DFT results

Sr₃Ca₃Sn₂Si in P6̄2c
functional: DFT (PBEsol)
cell volume (18 atoms): 582.7 Å³

ZrSeTe in P3m1
functional: PBE+D3(BJ)
remark: doubtful
cell volume: 79.38 Å³
number of atoms in the cell: 3
volume per atom: 26.46 Å³

Ba₂MoS₄ in I4/mmm
functional: DFT (r2SCAN)
cell volume: 351.6 Å³
number of atoms in the cell: 14

LaPtSi₂ in Cmcm
functional: DFT (r2SCAN)
cell volume (Z = 4): 314.8 Å³